Computed values

We ran DFT-PBEsol on InAu7O4 [C2/m] and found that its volume of the unit cell (24 atoms) is 432.2 Å³ and its volume per atom is 18.01 Å³.
We ran DFT-PBEsol on In₂Al₂P₃As [R3m] and found that its volume of the unit cell (hexagonal axes, 24 atoms) is 561.9 Å³.
When Ga5Sb3Se3 [Pmm2] is calculated with PET-MAD-S 1.6 (machine-learned potential), the volume of the unit cell is 310.3 Å³ and the number of atoms in the cell is 11.
When MgSi₅ [P2₁/m] is calculated with DFT-r2SCAN, the volume of the unit cell (Z = 6) is 716.8 Å³ and the volume per atom is 19.91 Å³.
When Zr₃S₄Se₂ [C2/m] is calculated with DFT (LDA), the volume of the unit cell is 395.5 Å³ and the number of formula units Z is 2.
We ran DFT-PBEsol on NaSnCl3 [Cm] and found that its volume of the unit cell is 289.7 Å³, its number of formula units Z is 2 and its volume per atom is 28.97 Å³.
We ran mBEEF on Hg₂Ge₂P₃Sb [C2] and found that its volume of the unit cell is 389.9 Å³ and its number of formula units Z is 2.
When TiMoN [P4/nmm] is calculated with DFT-PBEsol, the volume of the unit cell (Z = 2) is 69.51 Å³ and the volume per atom is 11.59 Å³.
When AgIn₃As₂Se₂ [P4̄m2] is calculated with DFT-HSE06, the volume of the unit cell (8 atoms) is 227.2 Å³.
When CdTe is calculated with PET-OMAD-S (machine-learned potential), the volume of the unit cell (Z = 4) is 274.1 Å³.
We ran DFT-r2SCAN on Nb₄Ga₂N [Pbam] and found that its volume of the unit cell is 219.9 Å³ and its number of atoms in the cell is 14.
When LuGaO₃ [P6₃/mmc] is calculated with DFT (LDA), the volume of the unit cell is 117.5 Å³ and the number of formula units Z is 2.
We ran DFT-r2SCAN on Nb₂RuAl₃ [P6₃/mmc] and found that its volume of the unit cell is 185.4 Å³, its number of atoms in the cell is 12 and its volume per atom is 15.45 Å³.
When CsCl-type CsI [Pm3̄m] is calculated with r2SCAN+D4, the volume of the unit cell (2 atoms) is 96.28 Å³.
When Al₆O [R3̄m] is calculated with DFT-r2SCAN, the volume of the unit cell (hexagonal axes, Z = 6) is 901.2 Å³.
We ran DFT-PBEsol on Ni₉ZnBi₂ [P4/mmm] and found that its volume of the unit cell is 150.6 Å³ and its number of atoms in the cell is 12.
When V₆GaPb [Pm3̄] is calculated with DFT-PBE, the volume of the unit cell (Z = 1) is 119.2 Å³ and the volume per atom is 14.90 Å³.
When Sc₄InGaN₂ [P6̄m2] is calculated with DFT-r2SCAN, the volume of the unit cell is 131.5 Å³, the number of formula units Z is 1 and the volume per atom is 16.44 Å³.
When ScZrSnN [P6̄m2] is calculated with MACE-MPA-0 (machine-learned potential), the volume of the unit cell (Z = 2) is 138.3 Å³.
When Ra₂LaI₂Br₅ [P2₁/m] is calculated with r2SCAN+rVV10, the volume of the unit cell (20 atoms) is 729.2 Å³ and the volume per atom is 36.46 Å³.
We ran DFT-HSE06 on Ba₄Nb₆O₁₉ [I23] and found that its volume of the unit cell (Z = 2) is 885.1 Å³.
We ran DFT-r2SCAN on BaMg₂Rh₂ [I4/mmm] and found that its volume of the unit cell (Z = 2) is 219.6 Å³.
We ran CHGNet 0.3.0 (machine-learned potential) on Ba₂LaCu₃O₇ [Pmmm] and found that its volume of the unit cell (13 atoms) is 185.0 Å³.
We ran r2SCAN+U on SrNi₂(AsO₄)₂ [R3̄] and found that its volume of the unit cell (hexagonal axes) is 471.1 Å³ and its number of formula units Z is 3.
We ran PET-OMat-S+D3(BJ) (machine-learned potential) on Sc₂VAsO₈ [I4̄m2] and found that its volume of the unit cell (Z = 2) is 284.6 Å³ and its volume per atom is 11.86 Å³.
We ran SevenNet-0 (machine-learned potential) on Ti₂NbRuAl₄ [Pmmm] (remark: doubtful: it relaxed to a cell whose proportions differ from the given one's by over 8%) and found that its volume of the unit cell is 126.2 Å³ and its number of atoms in the cell is 8.
When Cs₃Ag₂CaBr₉ [P3̄m1] is calculated with r2SCAN+rVV10, the volume of the unit cell is 491.4 Å³ and the number of formula units Z is 1.
When Ti₃SiGe₄ [P4̄3m] is calculated with PET-OMat-S (machine-learned potential), the volume of the unit cell (8 atoms) is 196.2 Å³.
When Sn2Zr3Se8 [C2/m] is calculated with DFT-HSE06, the volume of the unit cell (Z = 2) is 747.2 Å³ and the volume per atom is 28.74 Å³.
We ran vdW-DF3-opt2 on C₁₈H₁₀Te₄ [P1̄] and found that its volume of the unit cell (Z = 1) is 403.0 Å³.
We ran DFT-PBE on LiTmLa₂Ni₃ [Cmcm] and found that its volume of the unit cell is 580.4 Å³ and its number of formula units Z is 4.
We ran DFT-PBEsol on Hf₅Pd [Cmmm] and found that its volume of the unit cell is 241.8 Å³, its number of atoms in the cell is 12 and its volume per atom is 20.15 Å³.